DFT results

* Ti3Ir2Zn3 (space group P-62m), (10-10) surface, 12.0 Å film: PBEsol+DMFT electronic heat capacity coefficient γ 11.648 mJ/(mol K²)